Crystal; Space group; System; Theory; Remark; Result
monolayer GaS on NbC(100); -; -; r2SCAN+rVV10; -; "work per unit area to rigidly separate the interface 0.633 J/m^2; out-of-plane spacing between the 2D layer and the electrode 2.86 angstrom; work function Φ of the contact 3.679 eV; sheet-induced vacuum level shift 0.200 eV"
ordered SrSe0.5S0.5; P4/mmm; (001)-oriented surface, top layer SrSe, then SrS and, on the other side, top layer SrS, then SrSe; r2SCAN+rVV10; -; "mean surface energy γ 0.53 J/m^2; occupied surface-state energy relative to the VBM 0.18 eV; mean direction-averaged surface stress (tensile positive) 0.8 N/m"
In5Pd2Ba; Immm; -; r2SCAN meta-GGA; -; "electric field gradient Vzz at Ba 8.05 ×10²¹ V/m²; η of the EFG at Ba 0.13; modulus of the barium nuclear quadrupole coupling e²Qq/h 46.0 MHz; highest Ba NQR frequency 23.0 MHz; electric field gradient Vzz at Pd 0.76 ×10²¹ V/m²; η of the EFG at Pd 0.06"
Zr6O11; Pmm2; holes; HSE06 + spin-orbit coupling; -; "thermoelectric power at 600 K and a carrier density of 1e+18 cm⁻³ 608 uV/K; thermoelectric power at 600 K and a carrier density of 1e+19 cm⁻³ 410 uV/K; thermoelectric power at 600 K and a carrier density of 1e+20 cm⁻³ 213 uV/K; thermoelectric power at 600 K and a carrier density of 1e+21 cm⁻³ 66 uV/K"
ordered Hf0.5Zr0.5O2; Pc; Hf-site Si adjacent to Hf-site Si, an ordered alloy; PBE0; -; (+1/0) donor level above the valence band 1.60 eV
2H-WS2; P63/mmc; Zn on W's site; r2SCAN+rVV10 with HSE06 band edges; further charges may be stable; "zero-phonon line for hole capture in charge state -2 1.06 eV; Franck–Condon relaxation energy on hole trapping by the -2 charge state 0.05 eV; Eem (radiative h⁺ capture, initial charge -2) 1.01 eV; emission linewidth at 300 K for hole capture by the -2 charge state 0.12 eV"
VScO4; Cmcm; vanadium vacancy; HSE06 hybrid DFT; further charges may be stable; "(-1/-2) double acceptor level above the valence band 2.85 eV; (-1/-2) double acceptor level below the conduction band 1.78 eV"
CrPtGeO6; P4_2nm; -; r2SCAN meta-GGA; -; conduction-band effective mass 4.20 m₀
Zr4Pb3CaO12; P1; -; r2SCAN meta-GGA; -; "convex hull distance ΔE_hull 42 meV/atom; cohesive energy per atom 6.29 eV atom⁻¹; calculated density 7.17 g/cm³; ΔEf with SOC -2.869 eV atom⁻¹"
1T-ZrS2; -; S vacancy, in the growth that favours it most; r2SCAN+rVV10 with HSE06 band edges; further charges may be stable; defect formation energy ΔHD,q (q = +2, EF = EV) -0.29 eV
Ba3SrO4; Cmmm; electrons; r2SCAN + spin-orbit coupling; -; "peak thermoelectric power factor per relaxation time at 300 K 9.4 ×10¹⁰ W/(m K² s); peak thermoelectric power factor per relaxation time at 600 K 29 ×10¹⁰ W/(m K² s); peak thermoelectric power factor per relaxation time at 900 K 54 ×10¹⁰ W/(m K² s)"
ZnCu2SiS2Te2; C2; +1.5% biaxial strain in the (001) plane, other dimensions held; HSE06 hybrid DFT; -; lowest optical phonon frequency at Γ (imaginary shown as negative) 67.33 cm⁻¹
inverse spinel Mn2NiO4; Imma; -; r2SCAN+U; -; "single-crystal elastic constant C11 290 GPa; single-crystal elastic constant C12 107 GPa; single-crystal elastic constant C13 140 GPa; single-crystal elastic constant C22 247 GPa; single-crystal elastic constant C23 161 GPa; single-crystal elastic constant C33 225 GPa"
Ba4P2O; Cmce; -; r2SCAN + spin-orbit coupling; The undoped crystal's own electrons and holes change the coefficient by 10 μV/K or more up to 10¹⁸ per cm³ at 900 K, and the second set's often at heavier doping and lower temperature too. Those values hang on the gap, and on giving electrons and holes the same relaxation time. r2SCAN usually makes a gap too narrow. HSE06 gives these bands a gap of 1.58 eV; "relaxation-time-normalized electrical conductivity of the undoped crystal parallel to the a axis at 900 K 0.0059 ×10¹⁸ per Ω m s; ratio of b-axis electrical conductivity to relaxation time at 900 K without doping 0.0021 ×10¹⁸ per Ω m s; undoped electrical conductivity over relaxation time along the c axis at 900 K 0.0062 ×10¹⁸ per Ω m s"
Cd8SeTe7; P-42m; -; evGW0@r2SCAN; -; theoretical energy gap 1.66 eV
Zn2Pt9Ta; P4/mmm; -; r2SCAN meta-GGA; -; "density of states at the Fermi level with spin-orbit coupling 0.66 per eV per atom; E_coh with spin-orbit coupling 5.26 eV atom⁻¹"